Simulation summary

With DFT (PBEsol), we obtain for Ac3Pt5 (P-62m) a λep⟨(ħω)²⟩ of 24 meV² and a logarithmically averaged phonon energy ħω_log of 8.1 meV.
With DFT (PBEsol), we obtain for CaGeH (R-3m) a λep⟨(ħω)²⟩ of 1043 meV² and a logarithmically averaged phonon energy ħω_log of 29.5 meV.